Ti-Ta-W compound TiTa4W [C2/m, no. 12]; r2SCAN meta-GGA; shear modulus 73.1 GPa; Young's modulus 195 GPa; Poisson ratio 0.34; density 15.1 g/cm³; hydrostatic bulk modulus 198 GPa; universal anisotropy index 0.13
C32H30Ag2N4O8 [P-1, no. 2]; r²SCAN+rVV10; shear modulus 11.6 GPa; Young's modulus 30.3 GPa; Poisson ratio 0.31; density 1.97 g/cm³; hydrostatic bulk modulus 18.3 GPa; universal anisotropy index 9.5
Ca2ScMoO6 (calcium scandium molybdenum oxide) [C2/m, no. 12]; r²SCAN+U; shear modulus 81.6 GPa; Young's modulus 210 GPa; Poisson ratio 0.29; density 4.33 g/cm³; hydrostatic bulk modulus 164 GPa; universal anisotropy index 0.25
Pt-Zn compound Pt7Zn3 [C2/m, no. 12]; r2SCAN meta-GGA; shear modulus 71.0 GPa; Young's modulus 193 GPa; Poisson ratio 0.36; density 17.6 g/cm³; hydrostatic bulk modulus 225 GPa; universal anisotropy index 0.58
CuHg2GaS4 (copper mercury gallium sulfide) [I-42m, no. 121]; r²SCAN+rVV10; shear modulus 20 GPa; Young's modulus 56 GPa
Zr6FeTe2 (zirconium iron telluride) [P-62m, no. 189]; r2SCAN meta-GGA; shear modulus 60 GPa; Young's modulus 153 GPa
antifluorite Mg2C; r2SCAN meta-GGA; shear modulus 89 GPa; Young's modulus 205 GPa
CaRh6As4 [P-6m2]; r2SCAN meta-GGA; shear modulus 66.5 GPa; Young's modulus 178 GPa; Poisson ratio 0.34; density 9.31 g/cm³; hydrostatic bulk modulus 185 GPa; universal anisotropy index 0.15
SrMnN2 (strontium manganese nitride) [Pbca, no. 61]; r2SCAN meta-GGA; shear modulus 40 GPa; Young's modulus 107 GPa
Ag-Al compound Ag3Al [Pmmn, no. 59]; r2SCAN meta-GGA; shear modulus 23.8 GPa; Young's modulus 66.7 GPa; Poisson ratio 0.40; density 8.75 g/cm³; hydrostatic bulk modulus 108 GPa; universal anisotropy index 1.8; vs experiment: Ag3Al (Mn type (cP20), P4332): density = 8.7 g/cm³
lindgrenite (Cu3Mo2O8(OH)2); r2SCAN meta-GGA; shear modulus 31.3 GPa; Young's modulus 78.6 GPa; Poisson ratio 0.26; density 4.33 g/cm³; hydrostatic bulk modulus 50.5 GPa; universal anisotropy index 0.43; vs experiment: density = 4.26 g/cm³ (lindgrenite, single crystal, measured specific gravity)
Ca-La-Rh-Pd compound CaLaRhPd [Amm2, no. 38]; r2SCAN meta-GGA; shear modulus 24.3 GPa; Young's modulus 64.9 GPa; Poisson ratio 0.34; density 6.88 g/cm³; hydrostatic bulk modulus 66.6 GPa; universal anisotropy index 0.20
Rh3Ge (rhodium germanide) [I4/mcm, no. 140]; r2SCAN meta-GGA; shear modulus 79.3 GPa; Young's modulus 214 GPa; Poisson ratio 0.35; density 11.4 g/cm³; hydrostatic bulk modulus 238 GPa; universal anisotropy index 0.21
Co-Ni compound CoNi2 [P63/mmc, no. 194]; r2SCAN meta-GGA; shear modulus 101 GPa; Young's modulus 263 GPa
Sr2ZnAsN [P21/m, no. 11]; r2SCAN meta-GGA; shear modulus 35 GPa; Young's modulus 88 GPa
Ti-Mn-Ru compound Ti6MnRu5 [Immm, no. 71]; r2SCAN meta-GGA; shear modulus 113 GPa; Young's modulus 290 GPa; Poisson ratio 0.28; density 8.27 g/cm³; hydrostatic bulk modulus 224 GPa; universal anisotropy index 0.48